## cubic La12Fe6Sb (space group Im-3)
DFT (r2SCAN) results
NN Fe–Fe separation: 2.20 Å
NN La–Fe separation: 2.89 Å
NN La–Sb separation: 3.71 Å

## AlB2-type MgB2 (space group P6/mmm)
MS2 results
remark: the same as without the splitting, since it is a metal in MS2
maximum Gamma-point phonon wavenumber with the LO-TO correction: 733 cm^-1